Computed values

monoclinic C6H5NO2S3 (space group P21/c, #14) by r²SCAN+rVV10 => heat of formation -0.20 eV atom⁻¹
tetragonal YPtAuAg (space group I-4m2, #119), uniaxial strain ε = +1% along [001] by PBEsol => wavenumber of the lowest-lying optical phonon at the Brillouin zone centre (negative if imaginary) 92.76 cm-1